Q: What does r2SCAN+rVV10 give for C₁₄H₁₀N₂O (P2₁, #4)?
A: The nearest neighbours (H–O) is 1.01 Å, the nearest neighbours (C–H) is 1.08 Å, the nearest neighbours (C–N) is 1.16 Å, the nearest neighbours (C–O) is 1.33 Å and the nearest neighbours (C–C) is 1.38 Å.

Q: What does r²SCAN give for LaCmV₂O₈ (I4̄m2, #119)?
A: The nearest neighbours (V–O) is 1.71 Å, the nearest neighbours (Cm–O) is 2.42 Å and the nearest neighbours (La–O) is 2.44 Å.

Task: estimate the r2SCAN+rVV10 result for C₁₉H₁₆N₂OS (P1, #1).
Answer: nearest neighbours (H–O) 0.98 Å, nearest neighbours (H–N) 1.02 Å, nearest neighbours (C–H) 1.08 Å, nearest neighbours (C–N) 1.32 Å, nearest neighbours (C–C) 1.37 Å and nearest neighbours (C–S) 1.68 Å

Task: estimate the r²SCAN result for Ga₂(SeO₄)₃ (gallium selenate) (R3̄, #148).
Answer: nearest neighbours (Se–O) 1.63 Å and nearest neighbours (Ga–O) 1.96 Å

Task: estimate the r²SCAN result for Sc₆InP₂Se₃ (C2/m, #12).
Answer: nearest neighbours (Sc–P) 2.61 Å, nearest neighbours (Sc–Se) 2.67 Å and nearest neighbours (Sc–In) 2.82 Å

Task: estimate the r²SCAN result for Ni₂CoAl (I4/mmm, #139).
Answer: nearest neighbours (Ni–Al) 2.49 Å and nearest neighbours (Ni–Co) 2.49 Å

Q: What does r²SCAN give for Ba₃Tb₂O₅Cl₂ (I4/mmm, #139)?
A: The nearest neighbours (Tb–O) is 2.14 Å, the nearest neighbours (Ba–O) is 2.75 Å and the nearest neighbours (Tb–Cl) is 2.99 Å.

Q: What does r2SCAN+rVV10 give for C₇H₁₃N₃O₃ (P1̄, #2)?
A: The nearest neighbours (H–O) is 1.02 Å, the nearest neighbours (H–N) is 1.04 Å, the nearest neighbours (C–H) is 1.09 Å, the nearest neighbours (C–O) is 1.26 Å and the nearest neighbours (C–N) is 1.32 Å.

Q: What does r²SCAN give for AgGeNbO5 (C2/c)?
A: The nearest neighbours (Ge–O) is 1.75 Å, the nearest neighbours (Nb–O) is 1.95 Å and the nearest neighbours (Ag–O) is 2.40 Å.

Task: estimate the r²SCAN result for EuSO4 (Pnma).
Answer: nearest neighbours (S–O) 1.46 Å and nearest neighbours (Eu–O) 2.51 Å

Task: estimate the r²SCAN result for Y₂Pd₅Au (Pbam, #55).
Answer: nearest neighbours (Y–Pd) 2.87 Å and nearest neighbours (Pd–Au) 2.88 Å

Task: estimate the r²SCAN result for Sc₈RhAu₂ (C2/m, #12).
Answer: nearest neighbours (Sc–Rh) 2.68 Å and nearest neighbours (Sc–Au) 2.70 Å

Q: What does r2SCAN+rVV10 give for CaSbS₂F (P4/nmm, #129)?
A: The nearest neighbours (Ca–F) is 2.34 Å and the nearest neighbours (Sb–S) is 2.39 Å.

Task: estimate the r²SCAN result for rutile magnesium fluoride.
Answer: nearest neighbours (Mg–F) 1.98 Å

Q: What does r²SCAN give for Y₅Mg₂Ni₂ (Cmce, #64)?
A: The nearest neighbours (Ni–Ni) is 2.40 Å, the nearest neighbours (Y–Ni) is 2.86 Å and the nearest neighbours (Y–Mg) is 3.30 Å.

Task: estimate the r²SCAN result for NbV₂Al₄ (I4/mmm, #139).
Answer: nearest neighbours (V–V) 2.56 Å, nearest neighbours (Al–Al) 2.58 Å and nearest neighbours (Nb–Al) 2.76 Å

Task: estimate the r2SCAN+rVV10 result for Pb9TiO11 (P4).
Answer: nearest neighbours (Ti–O) 1.74 Å and nearest neighbours (Pb–O) 2.29 Å

Task: estimate the r²SCAN result for TiRhAu₂ (P4/nmm, #129).
Answer: nearest neighbours (Ti–Rh) 2.62 Å, nearest neighbours (Rh–Au) 2.78 Å and nearest neighbours (Au–Au) 2.85 Å

Q: What does r2SCAN+rVV10 give for TlPbPmBr6 (P-31c)?
A: The nearest neighbours (Pm–Br) is 2.88 Å, the nearest neighbours (Pb–Br) is 3.02 Å and the nearest neighbours (Tl–Br) is 3.27 Å.

Q: What does r2SCAN+rVV10 give for K₂YbMgBi₂ (P4̄m2, #115)?
A: The nearest neighbours (Mg–Bi) is 3.09 Å, the nearest neighbours (Yb–Bi) is 3.09 Å and the nearest neighbours (K–Bi) is 3.64 Å.

Q: What does r²SCAN give for Cs₃K₂YF₉ (P3̄m1, #164)?
A: The nearest neighbours (Y–F) is 2.16 Å, the nearest neighbours (K–F) is 2.50 Å and the nearest neighbours (Cs–F) is 3.33 Å.

Task: estimate the r²SCAN result for Ti₂Mn₄Ga₃C₃ (C2/c, #15).
Answer: nearest neighbours (Mn–C) 2.00 Å, nearest neighbours (Ti–C) 2.10 Å and nearest neighbours (Mn–Ga) 2.64 Å

Task: estimate the r2SCAN+rVV10 result for BaSb₂Te₄ (Cmcm, #63).
Answer: nearest neighbours (Sb–Te) 2.98 Å and nearest neighbours (Ba–Te) 3.37 Å

Task: estimate the r2SCAN+rVV10 result for TlPmCdCl6 (P-31c).
Answer: nearest neighbours (Cd–Cl) 2.64 Å, nearest neighbours (Pm–Cl) 2.72 Å and nearest neighbours (Tl–Cl) 3.16 Å